DFT results

| Formula | Space group | Method | Calculated least direct gap [eV] | Calculated band gap with spin-orbit coupling [eV] | Calculated least direct gap with spin-orbit coupling [eV] |
|---|---|---|---|---|---|
| Cs2TlSb | P21/m | HSE06 | 0.88 | 0.77 | 0.80 |